Computed values

At the SCAN+rVV10 level, As4PbSe7 (P-3m1) shows a unit cell volume of 285.4 Å³ and a number of atoms in the cell of 12.
At the PBEsol level, As4Rh4SSe3 (Cm) shows a unit cell volume of 420.9 Å³ and a number of formula units Z of 2.
At the r²SCAN level, Al3Ca2Si (R-3m) shows a volume of the unit cell (hexagonal axes, 18 atoms) of 362.9 Å³.
According to SevenNet-0 (machine-learned potential), Mo2Nb (P-3m1) has a unit cell volume of 49.98 Å³ and a number of formula units Z of 1.
At the r²SCAN+rVV10 level, Ag2AuCl6Pd (P1) shows a unit cell volume of 235.4 Å³ and a number of formula units Z of 1.
According to PBEsol, BiGe2SbSe5 (Cm) has a conventional cell volume of 467.7 Å³, a number of formula units Z of 2 and a volume per atom of 25.98 Å³.
According to PBE, AsGa4N3 (P-43m) has a volume of the conventional unit cell (8 atoms) of 114.8 Å³.
According to r²SCAN, C4Hf2KSe8Ta6 (P-3m1) has a unit cell volume (Z = 1) of 449.4 Å³ and a volume per atom of 21.40 Å³.
At the r²SCAN level, Ag4Pd2Y (I4/mmm) shows a unit cell volume (Z = 2) of 256.0 Å³ and a volume per atom of 18.29 Å³.
According to r²SCAN, TlMgSbBr6 (P312) has a conventional cell volume of 315.9 Å³ and a number of atoms in the cell of 9.
According to LDA+U, fluorite CdF2 has a unit cell volume (12 atoms) of 150.3 Å³.
According to MACE-MPA-0+D3(BJ) (machine-learned potential), AlCu4In3O8 (C2/m) has a volume of the unit cell of 416.6 Å³ and a number of formula units Z of 2.
According to HSE12, RhAg (Pm-3m) has a unit cell volume (2 atoms) of 31.39 Å³.
At the r²SCAN+SOC level, Sr2YAgS4 (P2/m) shows a unit cell volume (8 atoms) of 194.8 Å³.
At the r²SCAN+rVV10 level, CsY21B28Cl14 (P-3) shows a cell volume of 1178 Å³, a number of formula units Z of 1 and a volume per atom of 18.41 Å³.
According to r²SCAN, AlLu2Pd (Fm-3m) has a unit-cell volume of 336.8 Å³, a number of atoms in the cell of 16 and a volume per atom of 21.05 Å³.
At the vdW-DF2 level, H3O6RbSe2 (P212121) shows a unit cell volume of 709.0 Å³ and a number of formula units Z of 4.
At the SCAN+rVV10 level, In2Pd3W (P4/mmm) shows a volume of the unit cell of 97.48 Å³ and a number of atoms in the cell of 6.
At the rev-vdW-DF2 level, MnS2 (R-3m) shows a conventional cell volume (hexagonal axes, 18 atoms) of 311.9 Å³.
According to r²SCAN, B2S3 (I213) has a volume of the unit cell (Z = 4) of 449.0 Å³.
At the PBEsol level, AgLi2PSe4 (I-42m) shows a conventional cell volume (Z = 2) of 361.7 Å³.
According to r²SCAN, antiferroelectric CKN has a unit cell volume (6 atoms) of 135.4 Å³.
At the r²SCAN level, NiO8PdSn2 (Imm2) shows a conventional cell volume (Z = 2) of 262.7 Å³.
At the r²SCAN level, CsY3As2S2 (R-3m) shows a unit cell volume (hexagonal axes) of 648.7 Å³, a number of atoms in the cell of 24 and a volume per atom of 27.03 Å³.